Computed values

Ti₃NiBi [P2₁/m, No. 11] by DFT-r2SCAN => plasma frequency 1.57 eV, root-mean-square Fermi velocity 1.73 ×10⁵ m/s, ρ0λ product 37.7 ×10⁻¹⁶ Ω m², ħω_p,min 1.11 eV, plasma frequency along the direction where it is highest 2.10 eV, electrical resistivity times electron mean free path (ρ·λ) for transport along the best axis 21.8 ×10⁻¹⁶ Ω m²
Cd₂Hg₂SeTe₃ [R3m, No. 160] by DFT-PBEsol => lowest optical phonon frequency at Γ (imaginary shown as negative) 17.98 cm^-1
PtOF₂ [Pca2₁, No. 29], S_{O}, equilibrated with the crystal's decomposition phases by r²SCAN+rVV10 with HSE06 band edges => E_form (EF at midgap) 3.50 eV
antifluorite Na₂S, Cuᵢ by r²SCAN with HSE06 band edges => number of unpaired spins in charge state +2 1, number of unpaired spins in charge state +1 0.00, number of unpaired spins in charge state -1 0.00
CaWO4 [I41/a] by r²SCAN shifted to the HSE06 gap => real part of the refractive index at 589 nm with the electric field perpendicular to c 2.03, index of refraction for c-polarized light (589 nm) 1.98; vs observed: refractive index = 1.9195 (tetragonal, single crystal, at 589 nm, in the basal plane, 298 K), refractive index = 1.934 (scheelite, at 589 nm, along c)
Ti₆CSb₂ [P6̄2m, No. 189] by SevenNet-l3i5 (machine-learned potential) => lowest optical phonon frequency at Γ (imaginary shown as negative) 90.26 cm^-1
Th₃AlC₃ [P4/mmm, No. 123] by DFT-r2SCAN => free-carrier plasma energy without interband screening 3.17 eV, smallest eigenvalue of the unscreened plasma frequency tensor 2.95 eV, energy of the lowest-lying plasmon 15.01 eV, total solar absorptance of an opaque surface 53 %, luminous transmittance T_lum for a 10 nm thin film 32 %, width of the photon-energy range with hyperbolic dispersion 0.00 eV
MnCu₄In [P6₃mc, No. 186] by DFT-r2SCAN => G 46.7 GPa, elastic modulus (E) 125 GPa, Poisson's ratio 0.34, D_calc 8.55 g/cm³, bulk modulus under hydrostatic loading 127 GPa, universal elastic anisotropy index 0.16
WNiB [Pnma, No. 62] by DFT-r2SCAN => interband ε2 at 3 eV 21, interband ε2 at 5 eV 11
Ti₂Fe₃Ge₂ [R3m, No. 160] by DFT-r2SCAN => volume per atom 13 Å³/atom
Sc₃MoO₆ [R3̄, No. 148] by r²SCAN+U => theoretical energy gap 3.0 eV
KNaSO₄ [P3̄m1, No. 164], holes in the valence band by HSE06 + spin-orbit coupling (remark: The holes are so heavy that they may hop rather than move in bands, which the calculation assumes) => (PF/τ)_max (300 K) 21 ×10¹⁰ W/(m K² s), (PF/τ)_max (600 K) 23 ×10¹⁰ W/(m K² s), (PF/τ)_max (900 K) 22 ×10¹⁰ W/(m K² s)
TbS₂ [P2₁/c, No. 14], at a temperature of 600 K by DFT-r2SCAN => median heat-carrier MFP 9.4 nm, median velocity of the phonons responsible for heat conduction 2.4 km/s, τ_median of heat-conducting phonons 3.8 ps
Mg3Pd2Pt2 [C2/m] by DFT-r2SCAN => electric field gradient Vzz at Pd -3.13 ×10²¹ V/m², Pd quadrupolar asymmetry parameter ηQ 0.04, absolute value of the nuclear quadrupole coupling constant of palladium 50.0 MHz, Pd NQR frequency ν_NQR (highest line) 15.0 MHz
YTiNi4Ga2 [P-6m2] by DFT-r2SCAN => volume per atom 15 Å³/atom
FeCoAl2 [P4/mmm] by DFT-r2SCAN => highest magnetic moment on any atom 1.74 μB, magnetization 0.21 T, magnitude of the spin polarization at the Fermi level 56 %
TiIrSe₄ [C2/m, No. 12] by r²SCAN+rVV10 => energy cost of exfoliation per unit area (ΔE_exf) 23.0 meV/Å^2, exfoliation energy per atom 80 meV per atom, density of states D(EF) of the free-standing layer 0.62 per eV per atom, monolayer WF 5.41 eV, overall nucleus-to-nucleus thickness of the 2D sheet 3.16 Å
SbO₂F [Cc, No. 9] by LDA+SOC => theoretical Eg (direct) 1.262 eV
TaMnRuGe [F4̄3m, No. 216] by DFT-r2SCAN => energy above the convex hull 96 meV per atom, atomisation energy per atom 5.62 eV/atom, D_calc 12.36 g/cm³, DFT+SOC formation energy -0.278 eV/atom
TiW2NbSe8 [P-6m2], Ta substituting for W, 1 in 8 by DFT-HSE06 (remark: doubtful: the cells may differ in a second way, such as a distortion that only some of them made, so their differences needn't come from the stated change) => electronic density of states near the Fermi level (within about 0.4 eV) 0.278 states/eV per atom
MnAl₂TeO₈ [Cmmm, No. 65], at a temperature of 300 K by r²SCAN+U => κ_lat 37 W m-1 K-1, lattice thermal conductivity κ_pure of isotopically pure material 37 W m-1 K-1, phonon thermal conductivity for a grain size of 100 nm 19 W m-1 K-1, lattice component of thermal diffusivity 13 mm²/s, CV 2.88 MJ/(m³ K), heat-capacity-weighted relative anharmonic linewidth (% of phonon frequency) 0.71
AcZnPuO₆ [P312, No. 149] by r²SCAN+U => electric field gradient Vzz at O 4.39 ×10²¹ V/m², O quadrupolar asymmetry parameter ηQ 0.65, absolute value of the nuclear quadrupole coupling constant of oxygen 2.72 MHz, O NQR frequency ν_NQR (highest line) 0.762 MHz
K₂AcNpTe₄ [P2/m, No. 10] by r²SCAN+rVV10 => theoretical minimum vertical gap between the valence and conduction bands 1.29 eV, bandgap calculated with spin–orbit coupling (SOC) 1.01 eV
ScZr2Ni2 [C2/m] by DFT-r2SCAN => stiffness matrix element C44 43.7 GPa, stiffness matrix element C55 33.7 GPa, stiffness matrix element C66 18.3 GPa, stiffness matrix element C15 19.1 GPa, stiffness matrix element C25 -1.8 GPa, stiffness matrix element C35 -5.2 GPa